Simulation summary

Ba5Ag2Sn (Fmmm), Zn substituting for Ag, 1 in 8; GGA-PBEsol; average DOS within approximately ±0.4 eV of the Fermi level 0.986 states/eV per atom
Cu2ScO4 (C2/c, #15); r²SCAN+D3(BJ)-ATM (remark: doubtful: the cells may differ in a second way, such as a distortion that only some of them made, so their differences needn't come from the stated change); average DOS within approximately ±0.4 eV of the Fermi level 0.254 states/eV per atom; near-EF spin polarization 90.03 %; largest local spin magnetic moment μ_spin 0.349 μB
TiWHf2O8 (C222, #21); r²SCAN; average DOS within approximately ±0.4 eV of the Fermi level 0.276 states/eV per atom; near-EF spin polarization 84.37 %; largest local spin magnetic moment μ_spin 1.280 μB
SnGe4 (C2/m, #12); LDA; average DOS within approximately ±0.4 eV of the Fermi level 0.074 states/eV per atom
MnAg3 (P4/mmm); r²SCAN; average DOS within approximately ±0.4 eV of the Fermi level 0.402 states/eV per atom; largest local spin magnetic moment μ_spin 4.272 μB
PtCoNi2Si8 (R-3m), at 6 GPa; HISS; average DOS within approximately ±0.4 eV of the Fermi level 0.114 states/eV per atom
Sn2Nb2S7Se (P3m1, #156); LDA (VWN); average DOS within approximately ±0.4 eV of the Fermi level 0.343 states/eV per atom
CuIrAl4 (P4/mmm), 1 + 1 superlattice; MS2; average DOS within approximately ±0.4 eV of the Fermi level 0.412 states/eV per atom